compound; symmetry; system; method; remark; result
amorphous Ti0.6Al0.4O1.8 on monolayer MoS2; -; -; r2SCAN; "a learned potential made the glass; this method failed its lab check"; "insulator density 3.137 g/cm³; insulator's optical permittivity 3.793"
germanium oxide (GeO2); Ama2, No. 40; absolute temperature 600 K; r2SCAN; -; median speed (heat carriers) 2.5 km/s